{"formula": "PrRhSi", "sg": "P4/nmm", "xc": "PBEsol", "volume of the conventional unit cell [Å³]": 114.2, "number of formula units Z": 2}
{"formula": "Ga7N5P2", "sg": "R3m", "xc": "r²SCAN", "volume of the unit cell (hexagonal axes, 42 atoms) [Å³]": 574.8}
{"formula": "CsKSSe", "sg": "P3m1", "xc": "PBEsol", "unit cell volume (4 atoms) [Å³]": 145.2, "volume per atom [Å³]": 36.29}
{"formula": "Y2NiSi3", "sg": "C222_1", "xc": "r²SCAN", "volume of the unit cell [Å³]": 440.9, "number of atoms in the cell": 24}